Simulation summary

ZrTiTe3 (P21/m)
functional: GGA-PBEsol
conventional cell volume: 253.0 Å³
number of formula units Z: 2
volume per atom: 25.30 Å³

PdErSb (F-43m)
functional: OFR2
conventional cell volume (Z = 4): 270.7 Å³

La2NCl (R-3m)
functional: LAK
cell volume (hexagonal axes, Z = 3): 275.7 Å³
volume per atom: 22.98 Å³

AlAgSSe (Cc)
functional: PBE+D3(BJ)
conventional cell volume (16 atoms): 358.5 Å³

CuAgAl2S2Se2 (P1)
functional: GGA-PBEsol
cell volume V (8 atoms): 167.0 Å³

Cd2SnSeTe2 (P-3m1)
functional: r2SCAN meta-GGA
unit cell volume (Z = 1): 165.9 Å³
volume per atom: 27.64 Å³

Pb3S2Se (I4/mmm)
functional: HSE06 hybrid DFT
conventional cell volume: 330.3 Å³
number of atoms in the cell: 12

Pt2La2I (P63/mmc)
functional: r²SCAN+rVV10
volume of the conventional unit cell: 292.0 Å³
number of atoms in the cell: 10
volume per atom: 29.20 Å³

IrLiB (Fddd)
functional: r2SCAN meta-GGA
unit cell volume: 588.0 Å³
number of formula units Z: 16

P2S2Se (R-3m)
functional: PET-OMat-S+D3(BJ) (machine-learned potential)
unit-cell volume (hexagonal axes, Z = 3): 276.7 Å³

AuNaO2 (Cmcm)
functional: PET-OMat-S (machine-learned potential)
unit cell volume: 256.6 Å³
number of atoms in the cell: 16

wurtzite GaAs (P63mc)
functional: r2SCAN meta-GGA
cell volume V: 91.57 Å³
number of atoms in the cell: 4
volume per atom: 22.89 Å³